hexagonal Y7Pt3 (space group P63mc, no. 186); DFT-r2SCAN; unit-cell volume 539.0 Å³; number of atoms in the cell 20; volume per atom 26.95 Å³
tetragonal BaAu3Ge (space group P4/nmm, no. 129); DFT-r2SCAN; unit-cell volume 235.0 Å³; number of atoms in the cell 10
rhombohedral Cs2SrSn4 (space group R3m, no. 160); DFT-PBE; unit-cell volume (hexagonal axes, 21 atoms) 873.2 Å³
Al2GaP3Ge3S3 (space group P31m); r2SCAN+rVV10; unit-cell volume 263.9 Å³; number of formula units Z 1; volume per atom 21.99 Å³
Zr2PN (space group P4/mmm); PET-OMAD-S (machine-learned potential); unit-cell volume 60.19 Å³; number of formula units Z 1
Li3La2P3 (space group R-3m); DFT-r2SCAN; unit-cell volume (hexagonal axes) 490.6 Å³; number of formula units Z 3
orthorhombic AlB5N6 (space group Amm2, no. 38); GFN1-xTB (tight binding) (remark: doubtful: it relaxed to a cell whose proportions differ from the given one's by over 8%); unit-cell volume 262.7 Å³; number of formula units Z 2
Zr2Pb (space group Pnma); DFT-r2SCAN; unit-cell volume 276.7 Å³; number of formula units Z 4
trigonal CuNiAl (space group P3m1, no. 156); DFT-PBEsol; unit-cell volume 73.54 Å³; number of formula units Z 2
Pd3Au (space group I4/mmm); OFR2; unit-cell volume 121.9 Å³; number of formula units Z 2
Y2Cu2Te (space group P-6m2); DFT-r2SCAN; unit-cell volume 115.9 Å³; number of atoms in the cell 5; volume per atom 23.18 Å³
monoclinic CaY2F8 (space group C2/m, no. 12); B3LYP; unit-cell volume 355.2 Å³; number of formula units Z 2
Zr4Pd5In (space group P4/mmm); DFT-HSE06; unit-cell volume (10 atoms) 185.2 Å³
monoclinic Ca3Y2O6 (space group C2/m, no. 12); DFT-r2SCAN; unit-cell volume (Z = 2) 330.7 Å³
monoclinic AlAsSe (space group P21/m, no. 11); r2SCAN+D3(BJ); unit-cell volume (6 atoms) 158.3 Å³
trigonal Li5Ga2C12 (space group P-3m1, no. 164); r2SCAN+rVV10; unit-cell volume 579.7 Å³; number of atoms in the cell 57
YScGe3 (space group P63/mmc); DFT-r2SCAN; unit-cell volume (Z = 2) 210.6 Å³
GaSCl (space group R3m); r2SCAN+D3(BJ); unit-cell volume (hexagonal axes) 208.6 Å³; number of formula units Z 3; volume per atom 23.18 Å³
FeNiB2 (space group Pmn21); DFT-PBE; unit-cell volume 63.33 Å³; number of formula units Z 2
orthorhombic Ta6ZrC7 (space group Immm, no. 71); PET-OMAD-S (machine-learned potential); unit-cell volume (28 atoms) 312.1 Å³
Pr2FeRuSi2 (space group P-4m2); DFT-r2SCAN; unit-cell volume 122.2 Å³; number of atoms in the cell 6; volume per atom 20.36 Å³
triclinic RbAg2U2S6 (space group P-1, no. 2); r2SCAN+rVV10; unit-cell volume (11 atoms) 280.2 Å³; volume per atom 25.47 Å³
tetragonal CuGaSn (space group P4/nmm, no. 129); DFT-PBEsol; unit-cell volume (Z = 2) 112.8 Å³
CsAlWSi2N5 (space group P3m1); r2SCAN+rVV10; unit-cell volume (40 atoms) 829.2 Å³
monoclinic In2Ga2AlP4As (space group Cm, no. 8); DFT (LDA); unit-cell volume 442.8 Å³; number of atoms in the cell 20
tetragonal Pt2CuAl (space group P4/mmm, no. 123); SevenNet-0 (machine-learned potential); unit-cell volume (4 atoms) 56.62 Å³
LuIn3C3 (space group P63/mmc); SG4; unit-cell volume (Z = 2) 218.8 Å³
tetragonal LiNbPt2 (space group P4/mmm, no. 123); BEEF-vdW; unit-cell volume (Z = 1) 59.72 Å³
tetragonal Rh8Cu (space group I4/mmm, no. 139); DFT-PBEsol; unit-cell volume (Z = 2) 240.3 Å³
tetragonal KIn2TaSe4 (space group I-42m, no. 121); WC; unit-cell volume 468.0 Å³; number of formula units Z 2; volume per atom 29.25 Å³
rhombohedral BeZn3SeS3 (space group R3m, no. 160); OFR2; unit-cell volume (hexagonal axes) 447.6 Å³; number of atoms in the cell 24; volume per atom 18.65 Å³
monoclinic Tl5ICl4 (space group C2/m, no. 12); r2SCAN+rVV10; unit-cell volume 668.6 Å³; number of atoms in the cell 20